First-principles data

crystal, space group, system, theory, result
Ni1 O9 P3, "Pbcm, #57", -, r2SCAN+U, cell volume per atom 14.2 Å³ per atom
Ti2O3(01-12) (R-3c)/ZnSnF6(01-12) (R-3) interface, -, -, r2SCAN+rVV10, d_min (film–substrate) 1.83 angstrom; dipole potential step across the interface -4.04 eV
C4H8Cl3GaO, "P2_1/m, #11", -, HSE06, computed band gap 6.56 eV
Ba2SnSbO6, Fm-3m, 121Sb Mössbauer spectrum, r²SCAN, isomer shift at Sb nuclei (InSb standard) 0.14 mm/s; signed quadrupole coupling constant (QCC) of Sb 0.00 mm/s